First-principles data

At the r2SCAN+U level, Li4NiNbO6 (C2, #5) shows a mean electron effective mass of 4.20 m_e.